Calculated properties

According to MACE-MPA-0 (machine-learned potential), Mg2SeTe [I-42d] has a unit-cell volume of 485.6 Å³ and a number of formula units Z of 4.

At the r²SCAN level, ZrTi2Ir2In3 [Amm2] shows a volume of the unit cell (Z = 2) of 296.0 Å³.

According to r²SCAN, Hf2NbGe2 [P4/mbm] has a unit-cell volume (10 atoms) of 180.0 Å³.

According to r2SCAN+U, Fe2Sc3Al3O12 [Ia-3d] has a unit cell volume (160 atoms) of 1667 Å³.

At the r2SCAN+rVV10 level, Rb2AgI [P4/mmm] shows a cell volume of 189.9 Å³ and a number of formula units Z of 1.

According to r2SCAN+rVV10, PbSiC3 [R3m] has a volume of the conventional unit cell (hexagonal axes) of 375.1 Å³ and a number of formula units Z of 6.

According to optB88-vdW, LuBiO3 [R-3] has a cell volume (hexagonal axes, 30 atoms) of 465.3 Å³.

At the r²SCAN level, La6MoO12 [R-3] shows a cell volume (hexagonal axes, 57 atoms) of 912.0 Å³ and a volume per atom of 16.00 Å³.

At the SevenNet-l3i5 (machine-learned potential) level, AuInGeSe4 [I-4] shows a cell volume (Z = 2) of 381.8 Å³.

At the GGA-PBE level, TaNBr [Cmmm] shows a volume of the unit cell of 209.8 Å³, a number of formula units Z of 4 and a volume per atom of 17.49 Å³.

At the PET-MAD-S 1.6 (machine-learned potential) level, Cu2ZnSnSeSTe2 [Cm] shows a unit cell volume (Z = 2) of 399.2 Å³ and a volume per atom of 24.95 Å³.

At the GFN1-xTB (tight binding) level, In5GaN6 [Cm] shows a unit-cell volume (Z = 2) of 396.5 Å³.

According to r²SCAN, Ca3Rh7B2 [R-3m] has a conventional cell volume (hexagonal axes, 36 atoms) of 560.2 Å³.

At the PET-OMAD-S (machine-learned potential) level, InAlN2 [R3m] shows a conventional cell volume (hexagonal axes) of 310.3 Å³, a number of formula units Z of 6 and a volume per atom of 12.93 Å³.

At the GGA-PBEsol level, Sc3Hf2AlRh6 [Immm] shows a volume of the conventional unit cell (24 atoms) of 382.8 Å³ and a volume per atom of 15.95 Å³.

According to r²SCAN, BeO [P42/mnm] has a volume of the unit cell of 57.12 Å³ and a number of formula units Z of 4.

At the PET-OMat-S (machine-learned potential) level, PbCaS2 [R-3m] shows a unit cell volume (hexagonal axes) of 304.5 Å³, a number of atoms in the cell of 12 and a volume per atom of 25.37 Å³.

At the r2SCAN+rVV10 level, CrTa2S6 [C2/m] shows a conventional cell volume (18 atoms) of 354.1 Å³.

According to PET-OMAD-S (machine-learned potential), orthorhombic WP has a unit cell volume (Z = 4) of 114.3 Å³ and a volume per atom of 14.29 Å³.

At the GGA-PBEsol level, Ca4Zn3CdSi4 [Imm2] shows a conventional cell volume of 502.8 Å³ and a number of formula units Z of 2.

According to HSEsol, Hg3V2O6 [P-1] has a cell volume V of 172.8 Å³, a number of formula units Z of 1 and a volume per atom of 15.71 Å³.

According to SevenNet-l3i5 (machine-learned potential), KAg3Se2 [C2/m] has a conventional cell volume (Z = 4) of 601.2 Å³ and a volume per atom of 25.05 Å³.

At the GGA-PBEsol level, Ba5Sb2OTe [P4/mmm] shows a unit-cell volume (9 atoms) of 333.9 Å³ and a volume per atom of 37.10 Å³.

At the vdW-DF2 level, InGa3Se3S [P3m1] shows a unit-cell volume (8 atoms) of 231.4 Å³.